Cr2Se4Ti in Cm was studied in r²SCAN, where its volume equals 20.3 Å³/atom.
Within r²SCAN, AlAu4La2Zn3 in P-4m2 is found to have an elastic constant (C11) of 136 GPa, an elastic constant (C12) of 60.0 GPa, an elastic constant (C13) of 91.9 GPa, an elastic constant (C33) of 115 GPa, an elastic constant (C44) of 24.2 GPa and an elastic constant (C66) of 2.4 GPa.
Within DD-RSH-CAM, a magnesium-on-tin antisite (Mg(Sn)) in chalcopyrite MgP2Sn (remark: further charges may be stable) is found to have a transition level above valence band (-1/-2) of 0.75 eV and a transition level below conduction band (-1/-2) of 1.50 eV.
Within a dielectric-dependent hybrid with spin–orbit coupling, the junction between K0.5Na0.5TaO3 and LaScO3 grown on K0.5Na0.5TaO3(001) is found to have a hole barrier from the first layer into the second of -0.216 eV, a computed first layer's gap of 3.946 eV and a computed second layer's gap of 6.212 eV.
a vertical PtSeS/WSTe heterostructure of monolayers was studied in HSE06 with r2SCAN's spin-orbit shift (remark: unreliable, as it has next to no gap), where its computed lower sheet's gap equals 1.649 eV and its computed upper sheet's gap equals 2.111 eV.
Within r²SCAN, O8P2SrZr in P-1 is found to have an elastic constant (C11) of 183 GPa, an elastic constant (C12) of 66.0 GPa, an elastic constant (C13) of 39.6 GPa, an elastic constant (C22) of 128 GPa, an elastic constant (C23) of 31.2 GPa and an elastic constant (C33) of 110 GPa.
Ir3PtSn8 in Pm-3m was studied in WC (remark: doubtful), where its density of states within about 0.4 eV of the Fermi level equals 0.361 states/eV per atom.
NaLi2YBi2 in P-3m1 was studied in r²SCAN, where its mean Bader basin volume (Na) equals 9.7 Å³, its mean Bader basin volume (Li) equals 4.0 Å³, its mean Bader basin volume (Y) equals 18.6 Å³ and its mean Bader basin volume (Bi) equals 54.5 Å³.
Within r2SCAN0, Na2Te2O7 in Imma is found to have a computed least direct gap of 4.14 eV, a density of 5.153 g/cm³ and an energy above competing phases of -54 meV/atom.
Au2HfPd3 in Cmmm was studied in SevenNet-l3i5 (machine-learned potential), where its lowest optical phonon at the zone centre (negative if imaginary) equals 74.20 cm⁻¹.
Within r²SCAN, AlRh3Sc4 in P4/mmm is found to have an interband ε2 (0.5 eV) of 86, an interband ε2 (0.75 eV) of 52, an interband ε2 (1 eV) of 32, an interband ε2 (1.25 eV) of 23, an interband ε2 (1.5 eV) of 16 and an interband ε2 (2 eV) of 8.5.
Ti(TeO3)2 in P21/c was studied in r2SCAN shifted to the HSE06 gap, where its refractive index at long wavelengths equals 2.08, its electronic permittivity equals 4.33, its refractive index at 589 nm equals 2.15, its birefringence at long wavelengths equals 0.120, its birefringence at 589 nm equals 0.134 and its Abbe number equals 20.
Within r²SCAN, FK2S2V in P-3m1 is found to have a field gradient Vzz (V) of -7.17 ×10²¹ V/m², a field gradient's asymmetry (V) of 0.31, a quadrupole coupling size (V) of 9.02 MHz, a highest NQR line (V) of 1.91 MHz, a field gradient Vzz (F) of -0.20 ×10²¹ V/m² and a field gradient's asymmetry (F) of 0.57.
A nitrogen substitutional on oxygen (N(O)) in O4SrY2 in Cmcm (site 4a at 0 0 0, in the growth that favours it most) was studied in r2SCAN with HSE06 band edges, where its formation energy with Fermi level in mid gap equals 1.49 eV.
Fe2I6Sn in C2/m was studied in rVV10, where its net moment equals 0.89 μB/atom.
Within r²SCAN, a neutral tin-site vacancy (V(Sn)) in Cu4ScSn in F-43m (Sn-rich) (remark: ends as Cu on Sn's site beside a vacancy of Cu) is found to have a unrelaxed formation energy of 1.04 eV and a change of net moment of 0.0 μB.